Simulation summary

r2SCAN run on LuAg4 (I4/m, No. 87) finished: energy above the convex hull = 0.0 meV atom⁻¹, cohesive energy (E_coh) = 3.36 eV atom⁻¹, DOS(E_F) = 0.32 per eV per atom, bare Sommerfeld coefficient = 3.75 mJ/(mol K²), volumetric mass density = 10.82 g cm⁻³
PBEsol+DMFT run on Ti3VCN (Imm2) finished: Sommerfeld coefficient = 10.512 mJ/(mol K²)
PBEsol+DMFT run on MgLaNi2Ga2 (P-3m1, No. 164), +2.4% biaxial strain in the (0001) plane, other dimensions held finished: Sommerfeld coefficient = 9.402 mJ/(mol K²)
PBEsol+DMFT run on RhIn (P63/mmc) finished: Sommerfeld coefficient = 2.218 mJ/(mol K²)
r2SCAN+rVV10 run on La6Ge2AsTe3 (C2/m, No. 12) finished: energy above the convex hull = 0.0 meV atom⁻¹, cohesive energy (E_coh) = 5.32 eV atom⁻¹, DOS(E_F) = 0.23 per eV per atom, bare Sommerfeld coefficient = 6.6 mJ/(mol K²), volumetric mass density = 6.18 g cm⁻³, ΔE_f with SOC = -1.645 eV atom⁻¹
PBEsol+DMFT run on ordered W1.5Mo0.5CuAl5 (P4/mmm, No. 123), +1% biaxial strain in the (001) plane finished: Sommerfeld coefficient = 2.224 mJ/(mol K²)
r2SCAN run on Eu3N2Cl (P63/mmc) finished: energy above the convex hull = 0.0 meV atom⁻¹, cohesive energy (E_coh) = 4.52 eV atom⁻¹, DOS(E_F) = 1.38 per eV per atom, bare Sommerfeld coefficient = 19.50 mJ/(mol K²), volumetric mass density = 7.41 g cm⁻³
r2SCAN run on Zr2SnC MAX phase finished: entropy of lattice vibrations at 50 K = 9.2 J/(mol K), entropy of lattice vibrations at 100 K = 33.2 J/(mol K), entropy of lattice vibrations at 200 K = 76.4 J/(mol K), entropy of lattice vibrations at 298 K = 108.4 J/(mol K), entropy of lattice vibrations at 600 K = 172.0 J/(mol K), entropy of lattice vibrations at 1000 K = 221.6 J/(mol K)
r2SCAN run on ZrW2 (Fd-3m) finished: isochoric molar heat capacity at 50 K = 18.9 J/(mol K), isochoric molar heat capacity at 100 K = 48.9 J/(mol K), isochoric molar heat capacity at 200 K = 66.6 J/(mol K), isochoric molar heat capacity at 298 K = 71.1 J/(mol K), isochoric molar heat capacity at 600 K = 73.8 J/(mol K), isochoric molar heat capacity at 1000 K = 74.4 J/(mol K)
r2SCAN run on AuInSn (P-1, No. 2) finished: energy above the convex hull = 85 meV atom⁻¹, cohesive energy (E_coh) = 3.15 eV atom⁻¹, DOS(E_F) = 0.29 per eV per atom, bare Sommerfeld coefficient = 2.01 mJ/(mol K²), volumetric mass density = 10 g cm⁻³, ΔE_f with SOC = -0.126 eV atom⁻¹
r2SCAN+rVV10 run on Sb3As2 (R-3m) finished: energy above the convex hull = 78 meV atom⁻¹, cohesive energy (E_coh) = 2.83 eV atom⁻¹, DOS(E_F) = 0.45 per eV per atom, bare Sommerfeld coefficient = 5.25 mJ/(mol K²), volumetric mass density = 6.84 g cm⁻³, ΔE_f with SOC = 0.072 eV atom⁻¹
r2SCAN run on ZnInGa2 (P21/m, No. 11) finished: energy above the convex hull = 89 meV atom⁻¹, cohesive energy (E_coh) = 2.30 eV atom⁻¹, DOS(E_F) = 0.32 per eV per atom, bare Sommerfeld coefficient = 3.00 mJ/(mol K²), volumetric mass density = 6.82 g cm⁻³
r2SCAN+DMFT at 600 K with a fixed double counting run on ZrTaMn3Ni (R3m), double counting: fixed, bands: r2scan, kelvin: 600 finished: magnetic-ion contribution to the states at the poorer edge of the DMFT gap (0 if there is no gap or a wide band sets it) = 0.00 %, electronic heat capacity coefficient by DMFT = 33.0 mJ/(mol K²)
r2SCAN run on MoNi4Ru (C2/m, No. 12) finished: energy above the convex hull = 66 meV atom⁻¹, cohesive energy (E_coh) = 5.06 eV atom⁻¹, DOS(E_F) = 1.00 per eV per atom, bare Sommerfeld coefficient = 14.10 mJ/(mol K²), volumetric mass density = 10.16 g cm⁻³
r2SCAN run on Be3Al2Si6O18 (P6/mcc, No. 192) finished: isochoric molar heat capacity at 50 K = 29 J/(mol K), isochoric molar heat capacity at 100 K = 119 J/(mol K), isochoric molar heat capacity at 200 K = 299 J/(mol K), isochoric molar heat capacity at 298 K = 426 J/(mol K), isochoric molar heat capacity at 600 K = 606 J/(mol K), isochoric molar heat capacity at 1000 K = 676 J/(mol K); vs measured: heat capacity = 417.8 J/(mol K) (beryl, 298.15 K)
r2SCAN run on Y5MgCo2 (Immm, No. 71) finished: energy above the convex hull = 147 meV atom⁻¹, cohesive energy (E_coh) = 3.92 eV atom⁻¹, DOS(E_F) = 0.79 per eV per atom, bare Sommerfeld coefficient = 14.80 mJ/(mol K²), volumetric mass density = 4.63 g cm⁻³
PBEsol+DMFT run on RuCo2Ni2 (C2/m, No. 12), (100) slab, 10.8 Å film finished: Sommerfeld coefficient = 61.15 mJ/(mol K²)
r2SCAN+U run on Li2MnRh3O8 (R-3m, No. 166) finished: energy above the convex hull = 5 meV atom⁻¹, DOS(E_F) = 0.42 per eV per atom, bare Sommerfeld coefficient = 14.0 mJ/(mol K²), volumetric mass density = 5.66 g cm⁻³
PBEsol+DMFT run on Hf2VS2Se4 (Cm, No. 8), +1% biaxial strain in the (001) plane finished: Sommerfeld coefficient = 57.357 mJ/(mol K²)
r2SCAN run on Na3MoO3F3 (R3, No. 146) finished: isochoric molar heat capacity at 50 K = 36 J/(mol K), isochoric molar heat capacity at 100 K = 100 J/(mol K), isochoric molar heat capacity at 200 K = 173 J/(mol K), isochoric molar heat capacity at 298 K = 204 J/(mol K), isochoric molar heat capacity at 600 K = 234 J/(mol K), isochoric molar heat capacity at 1000 K = 244 J/(mol K)
r2SCAN run on Nb12IrAu3 (Pmmm) finished: energy above the convex hull = 5 meV atom⁻¹, cohesive energy (E_coh) = 6.13 eV atom⁻¹, DOS(E_F) = 1.24 per eV per atom, bare Sommerfeld coefficient = 46.9 mJ/(mol K²), volumetric mass density = 11.21 g cm⁻³, ΔE_f with SOC = -0.246 eV atom⁻¹
r2SCAN run on α-NaSbS2 finished: entropy of lattice vibrations at 50 K = 18.8 J/(mol K), entropy of lattice vibrations at 100 K = 52.4 J/(mol K), entropy of lattice vibrations at 200 K = 105.6 J/(mol K), entropy of lattice vibrations at 298 K = 142.0 J/(mol K), entropy of lattice vibrations at 600 K = 209.2 J/(mol K), entropy of lattice vibrations at 1000 K = 259.6 J/(mol K)
r2SCAN run on Tb12Os5C15 (P-62m, No. 189) finished: energy above the convex hull = 0.0 meV atom⁻¹, DOS(E_F) = 0.52 per eV per atom, bare Sommerfeld coefficient = 39.7 mJ/(mol K²), volumetric mass density = 9.95 g cm⁻³, total moment (4f moments not included) = 1.36 μB per formula unit, ΔE_f with SOC = -0.488 eV atom⁻¹
r2SCAN run on CdAlAsTe (R3m, No. 160) finished: entropy at 298.15 K = 147.48 J/(mol K)
PBEsol+DMFT run on CrMoB3 (Amm2, No. 38), 1 + 1 superlattice finished: Sommerfeld coefficient = 13.660 mJ/(mol K²)
r2SCAN+U, quasi-harmonic to first order, at constant pressure, with the electrons' part, if any run on SrMn2O3 (P-3m1) finished: r2SCAN+U isobaric heat capacity at 300 K = 135.0 J/(mol K)
r2SCAN run on Mo5Ge3C (P63/mcm, No. 193) finished: entropy of lattice vibrations at 50 K = 14.4 J/(mol K), entropy of lattice vibrations at 100 K = 67.5 J/(mol K), entropy of lattice vibrations at 200 K = 171.0 J/(mol K), entropy of lattice vibrations at 298 K = 246.6 J/(mol K), entropy of lattice vibrations at 600 K = 393.3 J/(mol K), entropy of lattice vibrations at 1000 K = 505.8 J/(mol K)
r2SCAN run on AgZn4Ga3 (C2/m) finished: energy above the convex hull = 98 meV atom⁻¹, cohesive energy (E_coh) = 2.08 eV atom⁻¹, DOS(E_F) = 0.26 per eV per atom, bare Sommerfeld coefficient = 4.96 mJ/(mol K²), volumetric mass density = 7.47 g cm⁻³
r2SCAN run on AuSn2 with 2/8 substitution of Au atoms by Co finished: reaction volume change ΔV/V_0 (elements → compound) = -0.60 %, formation enthalpy ΔH_f = -0.1122 eV/atom, signed distance to the convex hull of competing phases (negative if stable) = 0.0182 eV/atom
r2SCAN run on Cu2AuGaS4 (I-42m, No. 121) finished: energy above the convex hull = 94 meV atom⁻¹, cohesive energy (E_coh) = 3.61 eV atom⁻¹, DOS(E_F) = 0.75 per eV per atom, bare Sommerfeld coefficient = 14.08 mJ/(mol K²), volumetric mass density = 5.67 g cm⁻³, ΔE_f with SOC = -0.379 eV atom⁻¹
r2SCAN run on Au5GaSn4 (P1, No. 1) finished: energy above the convex hull = 60 meV atom⁻¹, cohesive energy (E_coh) = 3.39 eV atom⁻¹, DOS(E_F) = 0.37 per eV per atom, bare Sommerfeld coefficient = 8.7 mJ/(mol K²), volumetric mass density = 11.91 g cm⁻³, ΔE_f with SOC = -0.091 eV atom⁻¹
r2SCAN run on NbMnSi (P-62m) finished: energy above the convex hull = 11 meV atom⁻¹, cohesive energy (E_coh) = 5.38 eV atom⁻¹, DOS(E_F) = 0.56 per eV per atom, bare Sommerfeld coefficient = 3.93 mJ/(mol K²), volumetric mass density = 6.78 g cm⁻³